At the r²SCAN level, SnFeYH (P4/nmm) shows a unit-cell volume (8 atoms) of 132.6 Å³.
According to r²SCAN, Ni2CuC2 (P-3m1) has a volume of the unit cell of 47.00 Å³, a number of formula units Z of 1 and a volume per atom of 9.400 Å³.
At the PBEsol level, TiYSi (P4/nmm) shows a unit-cell volume (Z = 2) of 119.8 Å³.
At the r²SCAN level, Al<sub>2</sub>TiSi (I4/mmm) shows a unit-cell volume (8 atoms) of 118.6 Å³.
According to r²SCAN, Hg<sub>3</sub>Na (Pm-3m) has a conventional cell volume of 99.12 Å³ and a number of atoms in the cell of 4.
At the PBE+D3(BJ) level, AlB<sub>5</sub>N<sub>6</sub> (R32) shows a volume of the conventional unit cell (hexagonal axes) of 343.4 Å³ and a number of atoms in the cell of 36.
According to HSEsol, full-Heusler SnTiNi<sub>2</sub> has a unit cell volume of 216.0 Å³ and a number of formula units Z of 4.
According to r²SCAN, ScAgOSe (P4/nmm) has a volume of the unit cell of 133.5 Å³, a number of atoms in the cell of 8 and a volume per atom of 16.69 Å³.